Simulation summary

Calculations on Ti₇Sn₃H₂ [Cmmm] with PBEsol yield a density of 6.48 g/cm³, an energy above competing phases of 1 meV/atom and a states at Fermi level of 0.77 per eV per atom.

Calculations on FeAsO [P21/c] with r2SCAN yield a states at the Fermi level per eV per atom of its element (Fe 3d) of 0.36, a states at the Fermi level per eV per atom of its element (As 4s) of 0.020, a states at the Fermi level per eV per atom of its element (As 4p) of 0.14 and a states at the Fermi level per eV per atom of its element (O 2p) of 0.075.

With r2SCAN, we obtain for Ba₂Rh₅Sb₄ [Fmmm] an absorption of a small sphere in water (400 to 700 nm) of 20 μm²/μm³ and an absorption of a small sphere in water (700 to 1350 nm) of 7.4 μm²/μm³.

Calculations on the MnIr(112) (P4/mmm)/Si₃Ge(112) (P4̄m2) [diamond structure (110)] contact with r²SCAN+rVV10 with HSE06 band edges (remark: this method failed a lab check: a barrier's change between two metals on one substrate) yield an electron barrier of 0.44 eV and a hole barrier of 0.39 eV.